DFT results

crystal, symmetry, case, theory, remark, result
alpha-quartz SiO2, P3_221, Mg dopant on a Si site adjacent to a C dopant on an O site, hybrid DFT (HSE06), -, transition level above valence band (0/-1) 5.14 eV; transition level below conduction band (0/-1) 2.64 eV; transition level above valence band (-1/-2) 5.60 eV; transition level below conduction band (-1/-2) 2.18 eV
monoclinic HfO2, P21/c, S on O's site next to interstitial N, DFT (r2SCAN), S_O–N_i(-1) can rearrange into a lower defect; S_O–N_i(-3) may not be converged; S_O–N_i can rearrange into a lower defect; a level of S_O–N_i may be missing, transition level above valence band (-1/-3) 2.74 eV
half-Heusler CoHfSb, -, C dopant on a Sb site, r2SCAN with HSE06 band edges, -, transition level above valence band (+1/0) 0.18 eV; transition level below conduction band (+1/0) 1.30 eV; transition level above valence band (0/-1) 0.40 eV; transition level below conduction band (0/-1) 1.08 eV
Sn3O4, P4_2/mbc, "F dopant on an O site, 8g (0.33, 0.83, 0.25)", r2SCAN with HSE06 band edges, -, transition level above valence band (+1/-1) 1.68 eV; transition level below conduction band (+1/-1) 0.68 eV
bridgmanite (MgSiO3), -, missing Si atom, hybrid DFT (HSE06), -, transition level above valence band (-3/-4) 2.13 eV; transition level below conduction band (-3/-4) 5.81 eV
α-Al2O3, -, missing O atom adjacent to a N dopant on an O site, hybrid DFT (HSE06), -, transition level above valence band (+1/0) 4.09 eV; transition level below conduction band (+1/0) 4.02 eV; transition level above valence band (0/-1) 4.66 eV; transition level below conduction band (0/-1) 3.45 eV
Tb3WO9B, P6_3, "F dopant on an O site, 6c (0.2, 0.73, 0.67)", r2SCAN with HSE06 band edges, further charges may be stable; 4f levels left out, transition level above valence band (+1/0) 3.59 eV; transition level below conduction band (+1/0) 1.27 eV
m-ZrO2, -, Y dopant on a Zr site adjacent to a Ca dopant on a Zr site, PBE0, the host may rearrange around Ca_Zr–Y_Zr(0); the host may rearrange around Ca_Zr–Y_Zr(-1), transition level above valence band (0/-1) 1.27 eV
Y2OS2, P2_1/c, "Nd dopant on an Y site, site multiplicity 4, Wyckoff letter e, coordinates 0.36 0.55 0.25", hybrid DFT (HSE06), 4f levels left out, transition level above valence band (0/-1) 3.44 eV; transition level below conduction band (0/-1) 0.14 eV
Hf12.5Al25O62.5 glass, -, "Ti dopant on an Al site, site-to-site average", hybrid DFT (HSE06), this method failed its lab check; a learned potential made the glass, transition level above valence band (+1/0) 3.58 eV; transition level below conduction band (+1/0) 2.16 eV; transition level above valence band (0/-1) 5.17 eV; transition level below conduction band (0/-1) 0.56 eV
BiLaO4, C2/c, Bi self-interstitial, DD-RSH-CAM, -, transition level above valence band (+3/+1) 2.65 eV; transition level below conduction band (+3/+1) 0.78 eV
InZn3CuS5, P1, "missing S atom, at (0.37, 0.2, 0.4), Wyckoff 1a", DD-RSH-CAM, further charges may be stable, transition level above valence band (+2/0) 1.45 eV; transition level below conduction band (+2/0) 1.44 eV
Ag4Rb2S3, C2/m, "Sr dopant on an Ag site, 4i site at (0.48, 0, 0.87)", hybrid DFT (HSE06), -, transition level above valence band (+1/0) 0.92 eV; transition level below conduction band (+1/0) 0.02 eV
WZnN2, P6_3/mmc, Nb dopant on a W site, hybrid DFT (HSE06), -, transition level above valence band (0/-1) 0.01 eV; transition level below conduction band (0/-1) 0.95 eV
RbAuSe, Cmcm, N on Se's site, hybrid DFT (HSE06), -, transition level above valence band (0/-1) 1.81 eV; transition level below conduction band (0/-1) 0.85 eV
Sc2C3N6, R-3c, Hf dopant on a Sc site, r2SCAN with HSE06 band edges, further charges may be stable, transition level above valence band (+1/-1) 3.83 eV; transition level below conduction band (+1/-1) 0.83 eV